DFT results

GGA-PBEsol run on cubic yttrium oxyfluoride (space group F-43m) finished: unit cell volume = 151.5 Å³, number of atoms in the cell = 12
PET-OMat-S (machine-learned potential) run on Sc6InN7 (space group R-3m) finished: unit cell volume (hexagonal axes, Z = 3) = 493.2 Å³
MACE-MPA-0 (machine-learned potential) run on FeIr4AgGa2 (space group P4/mmm) (remark: doubtful: it relaxed to a cell whose proportions differ from the given one's by over 8%) finished: unit cell volume = 117.0 Å³, number of atoms in the cell = 8
GGA-PBEsol run on Hg2AsBr (space group P3m1) (remark: doubtful) finished: unit cell volume (Z = 1) = 125.6 Å³, volume per atom = 31.39 Å³
vdW-DF-cx run on CMo2 (space group P-3m1) finished: unit cell volume = 37.12 Å³, number of atoms in the cell = 3, volume per atom = 12.37 Å³
r²SCAN run on Ga2B3As5 (space group R3m) finished: unit cell volume (hexagonal axes, Z = 3) = 514.9 Å³, volume per atom = 17.16 Å³
PET-OMAD-S (machine-learned potential) run on elpasolite K2NaInF6 finished: unit cell volume = 635.5 Å³, number of atoms in the cell = 40
MACE-MPA-0+D3(BJ) (machine-learned potential) run on CdSn3O4 (space group P4mm) finished: unit cell volume (Z = 1) = 141.8 Å³
SevenNet-l3i5 (machine-learned potential) run on Ge2In2STe4 (space group Cm) finished: unit cell volume (18 atoms) = 545.4 Å³
MACE-MPA-0 (machine-learned potential) run on beta′-AuZn finished: unit cell volume (2 atoms) = 32.31 Å³, volume per atom = 16.16 Å³
SevenNet-l3i5 (machine-learned potential) run on Tl3TiF6 (space group Fm-3m) finished: unit cell volume (Z = 4) = 808.0 Å³, volume per atom = 20.20 Å³
GGA-PBE run on TaMn4Al8 (space group I4/mmm) finished: unit cell volume = 361.8 Å³, number of formula units Z = 2, volume per atom = 13.92 Å³
SevenNet-0 (machine-learned potential) run on MgZnIn4O8 (space group F-43m) finished: unit cell volume (56 atoms) = 743.3 Å³
GGA-PBEsol run on MgHfAsP (space group P2/m) finished: unit cell volume = 153.4 Å³, number of atoms in the cell = 8
WC run on RbCl2 (space group I4/mmm) finished: unit cell volume = 414.6 Å³, number of atoms in the cell = 12, volume per atom = 34.55 Å³
HSE run on Hf6Co4Cu5Au (space group Amm2) finished: unit cell volume = 503.7 Å³, number of formula units Z = 2
r²SCAN run on Cs3K3Bi2 (space group P3m1) finished: unit cell volume (8 atoms) = 414.0 Å³, volume per atom = 51.76 Å³
PET-MAD-S 1.6 (machine-learned potential) run on TiRhPt (space group P63/mmc) finished: unit cell volume (6 atoms) = 88.55 Å³, volume per atom = 14.76 Å³
rigid-ion Morse (force field) run on Mg2Sn3O8 (space group C2/m) finished: unit cell volume (Z = 2) = 324.7 Å³
GGA-PBEsol run on NaCd2GaO4 (space group I-42m) finished: unit cell volume (Z = 2) = 233.8 Å³
GGA-PBEsol run on LiAuCuTl (space group F-43m) finished: unit cell volume = 254.0 Å³, number of atoms in the cell = 16, volume per atom = 15.87 Å³
r²SCAN run on Ag2Au4Zn (space group Cmmm) finished: unit cell volume (14 atoms) = 240.9 Å³, volume per atom = 17.21 Å³
r²SCAN run on Nb2Mn3Fe (space group P63/mmc) finished: unit cell volume (Z = 2) = 166.4 Å³, volume per atom = 13.87 Å³
rev-vdW-DF2 run on PbLi4P2 (space group Cmmm) finished: unit cell volume = 254.4 Å³, number of formula units Z = 2
r²SCAN+rVV10 run on Se11S (space group P2) finished: unit cell volume (12 atoms) = 319.9 Å³
r²SCAN+rVV10 run on KVCl6 (space group C2/c) finished: unit cell volume (Z = 4) = 763.8 Å³
r²SCAN+rVV10 run on RbCO2N5 (space group Cc) finished: unit cell volume = 518.0 Å³, number of atoms in the cell = 36
r²SCAN run on BaSr3S4 (space group P4/mmm) finished: unit cell volume = 233.0 Å³, number of formula units Z = 1, volume per atom = 29.13 Å³
r²SCAN run on ZrNbIr2 (space group Amm2) finished: unit cell volume = 138.7 Å³, number of atoms in the cell = 8, volume per atom = 17.34 Å³
MACE-MPA-0 (machine-learned potential) run on La2IrAg (space group P4/mmm) finished: unit cell volume (Z = 1) = 99.87 Å³
GGA-PBE run on CrMn2GaN (space group P4/mmm) finished: unit cell volume = 110.1 Å³, number of atoms in the cell = 10
r²SCAN run on LiBe2AlF8 (space group C2/m) finished: unit cell volume = 259.0 Å³, number of atoms in the cell = 24, volume per atom = 10.79 Å³